{"formula": "Sc3ZrCu2", "sg": "Fd-3m", "xc": "Meep, on r²SCAN+rVV10", "wire-grid extinction ratio at 248 nm [dB]": 24.2, "wire-grid transmittance at 248 nm [%]": 45}
{"formula": "ordered Mo0.75W0.25Te2", "sg": "Pm", "xc": "PET-MAD-S 1.6 (machine-learned potential)", "remark": "doubtful: it includes the strain energy of another functional's geometry", "energy of mixing from MoTe2 and WTe2 in the P21/m structure [meV/atom]": 2.533}
{"formula": "Ca2Au3Ga6", "sg": "P-62m", "xc": "r2SCAN", "unscreened plasma energy of free electrons [eV]": 4.08, "least unscreened plasma energy over polarisations [eV]": 3.46, "lowest plasmon [eV]": 12.06, "plasmonic quality −ε1/ε2 at 633 nm": 0.25, "sunlight absorbed by an opaque piece [%]": 35, "daylight through a 10 nm film [%]": 24}
{"formula": "Ba2NiIn", "sg": "Cm", "xc": "r²SCAN+rVV10", "volume [Å³/atom]": 38.9}
{"formula": "CsOH·2H2O", "sg": "Pca21", "case": "interstitial Li atom (Li_{i})", "xc": "DD-RSH-CAM", "remark": "further charges may be stable", "transition level above valence band (+1/0) [eV]": 8.33, "transition level below conduction band (+1/0) [eV]": 1.09}
{"formula": "lithium tetracyanoborate", "sg": "P-43m", "xc": "PBEsol", "mean electron mass [m_e]": 3.33}
{"formula": "NiLiAs", "sg": "F-43m", "xc": "r2SCAN", "elastic constant C44 [GPa]": 35.83, "Poisson's ratio (Hill average)": 0.343, "longitudinal speed of sound in a polycrystal [km/s]": 5.051, "transverse speed of sound in a polycrystal [km/s]": 2.472, "elastic Debye temperature [K]": 342.7}
{"formula": "PuTe3", "sg": "Cmcm", "case": "(0 1 0) slab, terminated by 2 Te over Pu", "xc": "r²SCAN+rVV10", "moment within spheres of topmost atoms (Pu) [μB]": 4.94}
{"formula": "NaLa3Tl4", "sg": "Im-3m", "case": "(110) surface", "xc": "RPBE", "adsorption energy of whole N2 in RPBE [eV]": -1.04}
{"formula": "NiInZrTe3", "sg": "P21/m", "xc": "HSE06", "computed band gap [eV]": 0.00}
{"formula": "Sr3CaHf4O12", "sg": "Pm", "case": "Nb at the Hf position (NbHf), 2c position, (x, y, z) = (0.49, 0.25, 0.97)", "xc": "r²SCAN with HSE06 band edges", "remark": "further charges may be stable", "transition level above valence band (+1/0) [eV]": 4.41, "transition level below conduction band (+1/0) [eV]": 1.50, "transition level above valence band (0/-1) [eV]": 4.86, "transition level below conduction band (0/-1) [eV]": 1.04, "transition level above valence band (-1/-2) [eV]": 5.42, "transition level below conduction band (-1/-2) [eV]": 0.49}
{"formula": "scheelite strontium tungstate", "sg": "I41/a", "xc": "r2SCAN", "mean phonon frequency (Sr) [cm-1]": 138, "mean phonon frequency (W) [cm-1]": 193, "mean phonon frequency (O) [cm-1]": 454}
{"formula": "Ga2AlP3", "sg": "C2221", "xc": "r2SCAN", "density [g/cm³]": 3.525, "mean distance to the nearest neighbour [Å]": 2.364, "lattice constant a [Å]": 5.461, "lattice constant b [Å]": 16.39, "lattice constant c [Å]": 5.462, "mean distance from the P site to its 4 nearest neighbours [Å]": 2.365}
{"formula": "K2Ga2As2O7", "sg": "Imm2", "xc": "HSE06", "computed band gap [eV]": 4.76}
{"formula": "bismuth arsenide", "sg": "Fm-3m", "xc": "HSE06", "computed band gap with spin-orbit coupling [eV]": 0.12}
{"formula": "Ra2GdSbO6", "sg": "Fm-3m", "xc": "r2SCAN", "site moments (Gd) [μB]": 6.84}